formula & symmetry & theory & remark & result \\
\hline
ilmenite-type cadmium metastannate & - & DFT-LDA & - & unit cell volume (hexagonal axes) 374.5 Å³; number of formula units Z 6 \\
AcRbSe$_3$Sn & P2$_1$/m & r2SCAN+rVV10 & - & unit-cell volume 439.0 Å³; number of atoms in the cell 12 \\
SrCa6Zn8Os(CO3)16 & R-3 & r2SCAN meta-GGA & - & cell volume (hexagonal axes, Z = 3) 2546 Å³ \\
lithium iron(II) phosphate (LiFePO$_4$) & R$\bar{3}$ & DFT (PBE) & not the ground state & conventional cell volume (hexagonal axes, Z = 6) 492.0 Å³; volume per atom 11.71 Å³ \\
Ge$_3$O$_6$Sn & R3 & rev-vdW-DF2 & - & unit cell volume (hexagonal axes) 440.0 Å³; number of formula units Z 3; volume per atom 14.67 Å³ \\
B2 AlMo & - & MS2 & - & unit cell volume (Z = 1) 30.04 Å³; volume per atom 15.02 Å³ \\
As$_2$In$_3$P & P$\bar{3}$m1 & r2SCAN meta-GGA & - & unit cell volume (6 atoms) 133.3 Å³; volume per atom 22.22 Å³ \\
ZrTi2VSi8 & Pmm2 & rSCAN & - & volume of the conventional unit cell 173.9 Å³; number of atoms in the cell 12 \\
Sc2O2ClBr & Pmm2 & r2SCAN+D3(BJ) & - & volume of the unit cell 115.8 Å³; number of formula units Z 1 \\
CsNa2Bi & R3m & HSE06 hybrid DFT & - & unit cell volume (hexagonal axes, Z = 3) 543.2 Å³ \\
orthorhombic tungsten monophosphide & - & vdW-DF3-opt2 & - & volume of the unit cell 116.7 Å³; number of atoms in the cell 8 \\
BrIRb$_2$ & P4/mmm & DFT (PBE) & - & volume of the conventional unit cell 192.9 Å³; number of atoms in the cell 4 \\
As$_4$Cl$_2$CrH$_{12}$I & C2/m & PET-OMat-S (machine-learned potential) & doubtful: it relaxed to a cell whose proportions differ from the given one's by over 8% & volume of the unit cell (Z = 2) 861.9 Å³ \\
MnFeNi & Cm & PET-OMat-S (machine-learned potential) & - & unit cell volume 64.13 Å³; number of atoms in the cell 6 \\
Ag$_8$Bi$_2$Sb & C2/m & DFT (PBEsol) & - & volume of the conventional unit cell (Z = 2) 455.2 Å³; volume per atom 20.69 Å³ \\
SeTeZn$_2$ & Pmc2$_1$ & DFT (PBEsol) & - & unit cell volume 200.4 Å³; number of formula units Z 2; volume per atom 25.05 Å³ \\
Ge$_3$O$_8$Zr & Pm & DFT (PBEsol) & - & unit cell volume 161.6 Å³; number of formula units Z 1 \\
InGa5BAs7 & R3m & HSE12s & - & conventional cell volume (hexagonal axes) 936.5 Å³; number of atoms in the cell 42; volume per atom 22.30 Å³ \\
AlIn$_3$N$_6$Sc$_2$ & P2/m & DFT (PBEsol) & - & unit cell volume 137.4 Å³; number of atoms in the cell 12; volume per atom 11.45 Å³ \\
cubic perovskite strontium zirconium trioxide & - & r2SCAN meta-GGA & - & cell volume (Z = 1) 71.50 Å³; volume per atom 14.30 Å³ \\
Ca2InSbTe4 & Cmmm & rev-vdW-DF2 & - & unit cell volume 515.8 Å³; number of formula units Z 2 \\
Be$_2$GaTi$_2$ & P4/mbm & r2SCAN meta-GGA & - & volume of the unit cell 128.9 Å³; number of atoms in the cell 10; volume per atom 12.89 Å³ \\
Cr$_3$Ir$_{12}$Mn & P4/mmm & r2SCAN meta-GGA & - & unit cell volume 220.8 Å³; number of atoms in the cell 16 \\
Mn$_3$Rh & C222$_1$ & r2SCAN meta-GGA & - & unit cell volume 449.6 Å³; number of atoms in the cell 32 \\